When Zr3ZnAl3Ge2 (P-62m) is calculated with r2SCAN, the E_hull is 74 meV atom⁻¹, the atomization energy per atom is 4.68 eV per atom, the N(E_F) is 0.56 per eV per atom, the unenhanced Sommerfeld coefficient γ is 11.79 mJ/(mol K²) and the calculated density is 6.02 g/cc.